At the r2SCAN with HSE06 band edges level, a N atom occupying an O lattice site (NO) in cubic perovskite BaZrO3 (growth conditions giving the lowest defect formation energy) shows a formation energy (charge +3, Fermi level at VBM) of -2.21 eV, a formation energy (charge 0, Fermi level at VBM) of 1.89 eV and a formation energy (charge -1, Fermi level at VBM) of 3.77 eV. At the r²SCAN level, LaY2InN (space group P4/mmm) shows a cell volume per atom of 24 A^3/atom. At the r²SCAN level, cubic Gd3Bi5O12 (gadolinium bismuth oxide) (space group #217) shows a net spin moment of 0.3 Bohr magnetons per atom. According to r²SCAN, InMo4O6 (space group P4/mbm) has a cell volume per atom of 12 A^3/atom. According to HSE, a La atom occupying a Ca lattice site (LaCa) in triclinic Ca1 Ge1 O5 Zr1 (space group #2) has a (+/-) level relative to the valence band maximum of 4.87 eV and a (+/-) level's depth below the conduction band minimum of 0.80 eV. At the r²SCAN level, the (001) surface plane of orthorhombic Ta3O8 (tantalum oxide) (space group #51) shows a work function φ of 7.2 eV. At the r²SCAN level, orthorhombic HfCr6Ge6 (hafnium chromium germanide) (space group #38) (remark: metallic, and in good metals electrons carry most of the heat) shows a ratio of bulk to shear moduli (K/G) of 1.02, a longitudinal elastic wave velocity (vl) of 5.13 km/s, a shear wave velocity of 3.34 km/s, a mean acoustic wave velocity of 3.66 km/s, a characteristic Debye temperature Θ of 443 K and a minimum lattice thermal conductivity of 1.1 W/m-K. At the r²SCAN level, hexagonal Y2Pd6Sb3 (yttrium palladium antimonide) (space group #189) shows a bulk elastic modulus of 105 GPa.